Holes in Ba2OSe in P4/nmm was studied in HSE06 with spin–orbit coupling, where its Seebeck coefficient (1e+18 cm⁻³ doping, 600 K) equals 711 μV K⁻¹, its Seebeck coefficient (1e+19 cm⁻³ doping, 600 K) equals 512 μV K⁻¹, its Seebeck coefficient (1e+20 cm⁻³ doping, 600 K) equals 317 μV K⁻¹ and its Seebeck coefficient (1e+21 cm⁻³ doping, 600 K) equals 143 μV K⁻¹.
N-type conduction in tetragonal KNaMoO2F4 in P4/nmm was studied in r²SCAN with spin–orbit coupling (remark: The electrons are so heavy that they may hop rather than move in bands, which the calculation assumes), where its Seebeck coefficient (1e+18 cm⁻³ doping, 600 K) equals -808 μV K⁻¹, its Seebeck coefficient (1e+19 cm⁻³ doping, 600 K) equals -609 μV K⁻¹, its Seebeck coefficient (1e+20 cm⁻³ doping, 600 K) equals -410 μV K⁻¹ and its Seebeck coefficient (1e+21 cm⁻³ doping, 600 K) equals -208 μV K⁻¹.
Within HSE06 with spin–orbit coupling, p-type carriers in orthorhombic K2ZnTe2 in Ibam is found to have a Seebeck coefficient (1e+18 cm⁻³ doping, 600 K) of 670 μV K⁻¹, a Seebeck coefficient (1e+19 cm⁻³ doping, 600 K) of 472 μV K⁻¹, a Seebeck coefficient (1e+20 cm⁻³ doping, 600 K) of 278 μV K⁻¹ and a Seebeck coefficient (1e+21 cm⁻³ doping, 600 K) of 104 μV K⁻¹.
Within HSE06 with spin–orbit coupling, n-type conduction in cubic elpasolite Cs2KYF6 is found to have a Seebeck coefficient (1e+18 cm⁻³ doping, 600 K) of -488 μV K⁻¹, a Seebeck coefficient (1e+19 cm⁻³ doping, 600 K) of -293 μV K⁻¹ and a Seebeck coefficient (1e+20 cm⁻³ doping, 600 K) of -120 μV K⁻¹.
Electrons in As2O5 in P41212 was studied in r²SCAN with spin–orbit coupling, where its Seebeck coefficient (1e+18 cm⁻³ doping, 600 K) equals -465 μV K⁻¹, its Seebeck coefficient (1e+19 cm⁻³ doping, 600 K) equals -270 μV K⁻¹ and its Seebeck coefficient (1e+20 cm⁻³ doping, 600 K) equals -104 μV K⁻¹.
N-type conduction in trigonal Ca2Ga2Se2S3 in P-3m1 was studied in HSE06 with spin–orbit coupling, where its Seebeck coefficient (1e+18 cm⁻³ doping, 600 K) equals -396 μV K⁻¹, its Seebeck coefficient (1e+19 cm⁻³ doping, 600 K) equals -207 μV K⁻¹ and its Seebeck coefficient (1e+20 cm⁻³ doping, 600 K) equals -54 μV K⁻¹.
P-type carriers in half-Heusler ScPtSb was studied in HSE06 with spin–orbit coupling, where its Seebeck coefficient (1e+18 cm⁻³ doping, 600 K) equals 502 μV K⁻¹, its Seebeck coefficient (1e+19 cm⁻³ doping, 600 K) equals 308 μV K⁻¹ and its Seebeck coefficient (1e+20 cm⁻³ doping, 600 K) equals 137 μV K⁻¹.
Electrons in AgCu2VSe4 in P-42m was studied in r²SCAN with spin–orbit coupling (remark: The undoped crystal's own electrons and holes change the coefficient by 10 μV/K or more up to 10¹⁸ per cm³ at 600 K and up to 10¹⁹ at 900 K, and the second set's often at heavier doping and lower temperature too. Those values, of which some even have their sign reversed, hang on the gap, and on giving electrons and holes the same relaxation time. r2SCAN usually makes a gap too narrow. HSE06 gives these bands a gap of 1.59 eV), where its Seebeck coefficient (1e+18 cm⁻³ doping, 600 K) equals -715 μV K⁻¹, its Seebeck coefficient (1e+19 cm⁻³ doping, 600 K) equals -578 μV K⁻¹, its Seebeck coefficient (1e+20 cm⁻³ doping, 600 K) equals -382 μV K⁻¹ and its Seebeck coefficient (1e+21 cm⁻³ doping, 600 K) equals -196 μV K⁻¹.